Calculated properties

formula, space group, case, theory, remark, result
Ba2Cu(BO3)2, C2/m, 300 K, DFT-r2SCAN, -, "phononic part of the thermal conductivity 3.4 W m-1 K-1; lattice contribution to thermal conductivity in the isotopically pure limit 3.4 W m-1 K-1; polycrystalline lattice thermal conductivity (100 nm grain size) 2.7 W m-1 K-1; lattice heat diffusivity 1.6 mm²/s; constant-volume heat capacity 2.12 MJ/(m³ K); anharmonic linewidth/frequency (heat-capacity-weighted, %) 2.8"
MoAl3, C2/m, at 600 K, DFT-r2SCAN, "metallic, and in good metals electrons carry most of the heat; the lattice part leaves out scattering by electrons, so may be too high", "phononic part of the thermal conductivity 5.7 W m-1 K-1; lattice contribution to thermal conductivity in the isotopically pure limit 5.8 W m-1 K-1; polycrystalline lattice thermal conductivity (100 nm grain size) 4.6 W m-1 K-1; lattice heat diffusivity 2.2 mm²/s; constant-volume heat capacity 2.66 MJ/(m³ K); anharmonic linewidth/frequency (heat-capacity-weighted, %) 1.5"
PbVO3Cl, Pnma, at 300 K, r²SCAN+rVV10, -, "phononic part of the thermal conductivity 2.0 W m-1 K-1; lattice contribution to thermal conductivity in the isotopically pure limit 2.0 W m-1 K-1; polycrystalline lattice thermal conductivity (100 nm grain size) 1.8 W m-1 K-1; lattice heat diffusivity 0.92 mm²/s; constant-volume heat capacity 2.13 MJ/(m³ K); anharmonic linewidth/frequency (heat-capacity-weighted, %) 4.4"
SrBiMnFeO6, R3, at 300 K, r²SCAN+U, -, "phononic part of the thermal conductivity 2.8 W m-1 K-1; lattice contribution to thermal conductivity in the isotopically pure limit 2.8 W m-1 K-1; polycrystalline lattice thermal conductivity (100 nm grain size) 2.0 W m-1 K-1; lattice heat diffusivity 0.96 mm²/s; constant-volume heat capacity 2.86 MJ/(m³ K); anharmonic linewidth/frequency (heat-capacity-weighted, %) 4.3"
ScIn2AlO6, R3, 300 K, DFT-r2SCAN, -, "phononic part of the thermal conductivity 11 W m-1 K-1; lattice contribution to thermal conductivity in the isotopically pure limit 11 W m-1 K-1; polycrystalline lattice thermal conductivity (100 nm grain size) 5.6 W m-1 K-1; lattice heat diffusivity 4.0 mm²/s; constant-volume heat capacity 2.79 MJ/(m³ K); anharmonic linewidth/frequency (heat-capacity-weighted, %) 1.7"
Na3BN2, P21/c, at 300 K, DFT-r2SCAN, -, "phononic part of the thermal conductivity 2.6 W m-1 K-1; lattice contribution to thermal conductivity in the isotopically pure limit 2.6 W m-1 K-1; polycrystalline lattice thermal conductivity (100 nm grain size) 2.2 W m-1 K-1; lattice heat diffusivity 1.1 mm²/s; constant-volume heat capacity 2.36 MJ/(m³ K); anharmonic linewidth/frequency (heat-capacity-weighted, %) 3.1"
Ba3WO6, R-3, at 300 K, DFT-r2SCAN, -, a-axis phonon thermal conductivity κ_ph 2.8 W m-1 K-1; lattice thermal conductivity along [010] 2.8 W m-1 K-1; phonon thermal conductivity parallel to c 2.5 W m-1 K-1
ZnIn2SeS3, P1, 600 K, r²SCAN+rVV10, -, "phononic part of the thermal conductivity 2.9 W m-1 K-1; lattice contribution to thermal conductivity in the isotopically pure limit 3.0 W m-1 K-1; polycrystalline lattice thermal conductivity (100 nm grain size) 1.9 W m-1 K-1; lattice heat diffusivity 1.8 mm²/s; constant-volume heat capacity 1.66 MJ/(m³ K); anharmonic linewidth/frequency (heat-capacity-weighted, %) 3.1"